Simulation summary

Formula, Symmetry, Theory, Result
monoclinic Cs2SSn2Te2, C2/m, DFT (PBEsol), cell volume V 554.5 Å³; number of atoms in the cell 14
monoclinic Al2As2In4NSb3, Pm, hybrid DFT (HSE06), cell volume 322.4 Å³; number of atoms in the cell 12
monoclinic AsF8Sc, P21/c, r2SCAN+rVV10, unit cell volume 588.0 Å³; number of atoms in the cell 40
rhombohedral La2ScTe, R-3m, DFT (r2SCAN), unit cell volume (hexagonal axes) 411.1 Å³; number of formula units Z 3
orthorhombic Ag8NbV, Cmmm, DFT (PBEsol), unit cell volume (Z = 2) 325.9 Å³
trigonal Cd3Mg3SSe5, P31m, LAK, unit cell volume 333.6 Å³; number of formula units Z 1
hexagonal OsSb3Sc5, P63/mcm, DFT (r2SCAN), volume of the conventional unit cell 392.2 Å³; number of formula units Z 2
tetragonal CGeMn2Re, P4/mmm, DFT (r2SCAN), unit cell volume 63.80 Å³; number of atoms in the cell 5